Computed values

At the r²SCAN+rVV10 level, a substitutionally disordered alloy of (BixCr1−x)2S3 (x = 0.75) [P1, No. 1] (remark: The cell didn't keep the structure that is given, since its atoms moved up to 1.3 Å from their sites, so its values are those of a distorted form) shows an average sphere-integrated spin moment magnitude per Cr atom of 2.79 Bohr magnetons.